HSE06 hybrid DFT run on o-hafnium oxide [Pca2_1], Si–Sc defect pair (Si(Hf)–Sc(Hf)) (remark: the host may rearrange around Sc_Hf–Si_Hf(+2); the host may rearrange around Sc_Hf(+1)) finished: binding energy Eb ((Sc(Hf)–Si(Hf)) (q = +2) from Sc(Hf) (q = +1) + Si(Hf) (q = +1), isolated defects minus complex) = 0.24 eV
PBE0 run on HZO [Pc], Y–Sr defect pair (Y(Hf)–Sr(Hf)), modeled as an ordered alloy (remark: the host may rearrange around Sr_Hf–Y_Hf(+2); the host may rearrange around Sr_Hf(+2)) finished: binding energy Eb ((Sr(Hf)–Y(Hf)) (q = +2) from Sr(Hf) (q = +2) + Y(Hf) (q = 0), isolated defects minus complex) = 0.24 eV